First-principles data

According to HSE06 hybrid DFT, Cs₃Rb₃Bi₂ [P3m1, #156] ((0001) in-plane biaxial strain of +1.6%) has an εzz (z normal to the (0001) plane) of -0.577 %.